{"formula": "Tc2Cl8F", "sg": "C2/m", "xc": "r2SCAN+rVV10", "mean atoms-in-molecules (AIM) charge on Tc [e]": 1.83, "mean atoms-in-molecules (AIM) charge on Cl [e]": -0.37, "mean atoms-in-molecules (AIM) charge on F [e]": -0.67}
{"formula": "SrPdAl6", "sg": "P4/mmm", "xc": "DFT-r2SCAN", "mean atoms-in-molecules (AIM) charge on Sr [e]": 1.30, "mean atoms-in-molecules (AIM) charge on Pd [e]": -3.34, "mean atoms-in-molecules (AIM) charge on Al [e]": 0.34}
{"formula": "K2CeMgSe4", "sg": "P2/m", "xc": "r2SCAN+rVV10", "mean atoms-in-molecules (AIM) charge on K [e]": 0.79, "mean atoms-in-molecules (AIM) charge on Ce [e]": 1.87, "mean atoms-in-molecules (AIM) charge on Mg [e]": 1.69, "mean atoms-in-molecules (AIM) charge on Se [e]": -1.28}
{"formula": "Lu4PdGa12", "sg": "Im-3m", "xc": "DFT-r2SCAN", "mean atoms-in-molecules (AIM) charge on Lu [e]": 1.51, "mean atoms-in-molecules (AIM) charge on Pd [e]": -0.88, "mean atoms-in-molecules (AIM) charge on Ga [e]": -0.43}
{"formula": "Mg2Rh5P3", "sg": "Cmc21", "xc": "DFT-r2SCAN", "mean atoms-in-molecules (AIM) charge on Mg [e]": 1.65, "mean atoms-in-molecules (AIM) charge on Rh [e]": -0.44, "mean atoms-in-molecules (AIM) charge on P [e]": -0.37}
{"formula": "YHfB4", "sg": "P6/mmm", "xc": "DFT-r2SCAN", "mean atoms-in-molecules (AIM) charge on Y [e]": 1.51, "mean atoms-in-molecules (AIM) charge on Hf [e]": 1.79, "mean atoms-in-molecules (AIM) charge on B [e]": -0.82}
{"formula": "TiFeCoSn", "sg": "F-43m", "xc": "DFT-r2SCAN", "mean atoms-in-molecules (AIM) charge on Ti [e]": 1.29, "mean atoms-in-molecules (AIM) charge on Fe [e]": -0.53, "mean atoms-in-molecules (AIM) charge on Co [e]": -0.62, "mean atoms-in-molecules (AIM) charge on Sn [e]": -0.14}
{"formula": "Pd2Ag2Al", "sg": "I4/mmm", "xc": "DFT-r2SCAN", "mean atoms-in-molecules (AIM) charge on Pd [e]": -1.04, "mean atoms-in-molecules (AIM) charge on Ag [e]": 0.04, "mean atoms-in-molecules (AIM) charge on Al [e]": 2.00}
{"formula": "TaV4Sb4", "sg": "I4/m", "xc": "DFT-r2SCAN", "mean atoms-in-molecules (AIM) charge on Ta [e]": 0.31, "mean atoms-in-molecules (AIM) charge on V [e]": 0.76, "mean atoms-in-molecules (AIM) charge on Sb [e]": -0.84}
{"formula": "Ag2Au8Al3", "sg": "Cmmm", "xc": "DFT-r2SCAN", "mean atoms-in-molecules (AIM) charge on Ag [e]": 0.19, "mean atoms-in-molecules (AIM) charge on Au [e]": -0.82, "mean atoms-in-molecules (AIM) charge on Al [e]": 2.06}
{"formula": "C13H19ClO4", "sg": "P21", "xc": "r2SCAN+rVV10", "mean atoms-in-molecules (AIM) charge on C [e]": 0.30, "mean atoms-in-molecules (AIM) charge on H [e]": 0.04, "mean atoms-in-molecules (AIM) charge on O [e]": -1.11, "mean atoms-in-molecules (AIM) charge on Cl [e]": -0.31}
{"formula": "AgIrAsO6", "sg": "P-31c", "xc": "DFT-r2SCAN", "mean atoms-in-molecules (AIM) charge on Ag [e]": 1.02, "mean atoms-in-molecules (AIM) charge on Ir [e]": 2.14, "mean atoms-in-molecules (AIM) charge on As [e]": 2.77, "mean atoms-in-molecules (AIM) charge on O [e]": -0.99}
{"formula": "Mg5Ag3In", "sg": "P63/mcm", "xc": "DFT-r2SCAN", "mean atoms-in-molecules (AIM) charge on Mg [e]": 1.49, "mean atoms-in-molecules (AIM) charge on Ag [e]": -2.30, "mean atoms-in-molecules (AIM) charge on In [e]": -0.53}
{"formula": "NbPtCu", "sg": "P-6m2", "xc": "DFT-r2SCAN", "mean atoms-in-molecules (AIM) charge on Nb [e]": 1.26, "mean atoms-in-molecules (AIM) charge on Pt [e]": -1.13, "mean atoms-in-molecules (AIM) charge on Cu [e]": -0.13}
{"formula": "La3Au3Zn8", "sg": "Immm", "xc": "DFT-r2SCAN", "mean atoms-in-molecules (AIM) charge on La [e]": 1.46, "mean atoms-in-molecules (AIM) charge on Au [e]": -0.92, "mean atoms-in-molecules (AIM) charge on Zn [e]": -0.20}
{"formula": "Ca2Mg2Zn", "sg": "Cmc21", "xc": "DFT-r2SCAN", "mean atoms-in-molecules (AIM) charge on Ca [e]": 1.22, "mean atoms-in-molecules (AIM) charge on Mg [e]": 0.17, "mean atoms-in-molecules (AIM) charge on Zn [e]": -2.77}
{"formula": "Bi3TeO7", "sg": "C2221", "xc": "DFT-r2SCAN", "mean atoms-in-molecules (AIM) charge on Bi [e]": 1.96, "mean atoms-in-molecules (AIM) charge on Te [e]": 2.87, "mean atoms-in-molecules (AIM) charge on O [e]": -1.25}
{"formula": "Ti3Co", "sg": "I-42m", "xc": "DFT-r2SCAN", "mean atoms-in-molecules (AIM) charge on Ti [e]": 0.76, "mean atoms-in-molecules (AIM) charge on Co [e]": -2.27}
{"formula": "Fe3Co4", "sg": "R-3m", "xc": "DFT-r2SCAN", "mean atoms-in-molecules (AIM) charge on Fe [e]": 0.14, "mean atoms-in-molecules (AIM) charge on Co [e]": -0.10}
{"formula": "ZrZn12", "sg": "I4/mmm", "xc": "DFT-r2SCAN", "mean atoms-in-molecules (AIM) charge on Zr [e]": 1.43, "mean atoms-in-molecules (AIM) charge on Zn [e]": -0.12}
{"formula": "barium iodate", "sg": "C2/c", "xc": "DFT-r2SCAN", "mean atoms-in-molecules (AIM) charge on Ba [e]": 1.70, "mean atoms-in-molecules (AIM) charge on I [e]": 2.65, "mean atoms-in-molecules (AIM) charge on O [e]": -1.17}
{"formula": "Zr2TiS6", "sg": "C2/m", "xc": "r2SCAN+rVV10", "mean atoms-in-molecules (AIM) charge on Zr [e]": 2.17, "mean atoms-in-molecules (AIM) charge on Ti [e]": 1.88, "mean atoms-in-molecules (AIM) charge on S [e]": -1.04}
{"formula": "YFe3Ga2", "sg": "P6/mmm", "xc": "DFT-r2SCAN", "mean atoms-in-molecules (AIM) charge on Y [e]": 1.63, "mean atoms-in-molecules (AIM) charge on Fe [e]": -0.24, "mean atoms-in-molecules (AIM) charge on Ga [e]": -0.46}
{"formula": "WPd2Pt", "sg": "P4mm", "xc": "DFT-r2SCAN", "mean atoms-in-molecules (AIM) charge on W [e]": 0.94, "mean atoms-in-molecules (AIM) charge on Pd [e]": -0.20, "mean atoms-in-molecules (AIM) charge on Pt [e]": -0.53}